DFT results

| Crystal | Space group | System | Theory | Result |
|---|---|---|---|---|
| PbPdS | Pca21, No. 29 | - | PBEsol+DMFT | largest long-lived d-shell local moment in the paramagnetic state 0.006 Bohr magnetons; max. d-shell μ_inst 0.821 Bohr magnetons; QP mass enhancement 1.028 |
| CuC4N2H4Cl2 | C2/m, No. 12 | - | PBEsol+DMFT | largest long-lived d-shell local moment in the paramagnetic state 0.758 Bohr magnetons; max. d-shell μ_inst 0.886 Bohr magnetons |
| MnCu3Al2 | Cmmm | at 8 GPa | PBEsol+DMFT | largest long-lived d-shell local moment in the paramagnetic state 2.640 Bohr magnetons; max. d-shell μ_inst 2.983 Bohr magnetons |
| Pt2NbLi | P4/mmm, No. 123 | - | PBEsol+DMFT | largest long-lived d-shell local moment in the paramagnetic state 0.110 Bohr magnetons; max. d-shell μ_inst 1.724 Bohr magnetons; QP mass enhancement 1.072 |
| ZrRhAg2 | I4/mmm | - | PBEsol+DMFT | largest long-lived d-shell local moment in the paramagnetic state 0.000 Bohr magnetons; max. d-shell μ_inst 1.169 Bohr magnetons; QP mass enhancement 1.021 |
| Al4ZrNb | F-43m, No. 216 | - | PBEsol+DMFT | largest long-lived d-shell local moment in the paramagnetic state 0.083 Bohr magnetons; max. d-shell μ_inst 1.745 Bohr magnetons; QP mass enhancement 1.043 |
| RhAs | Pnma, No. 62 | - | PBEsol+DMFT | largest long-lived d-shell local moment in the paramagnetic state 0.064 Bohr magnetons; max. d-shell μ_inst 1.192 Bohr magnetons; QP mass enhancement 1.088 |
| AgCoBa2N2 | Pmmm, No. 47 | - | PBEsol+DMFT | largest long-lived d-shell local moment in the paramagnetic state 1.726 Bohr magnetons; max. d-shell μ_inst 1.981 Bohr magnetons |